DFT results

Compound & Space group & Functional & Isochoric heat capacity (50 K) [J/(mol K)] & Isochoric heat capacity (100 K) [J/(mol K)] & Isochoric heat capacity (200 K) [J/(mol K)] & Isochoric heat capacity (298 K) [J/(mol K)] & Isochoric heat capacity (600 K) [J/(mol K)] & Isochoric heat capacity (1000 K) [J/(mol K)] \\
\hline
CuTiO$_3$ & P-1, No. 2 & r2SCAN & 11.0 & 35.0 & 74.0 & 94.5 & 115.5 & 121.0 \\
SrLa$_2$O$_4$ & Pnma, No. 62 & r2SCAN & 37.8 & 86.1 & 135.1 & 154.0 & 168.7 & 172.2 \\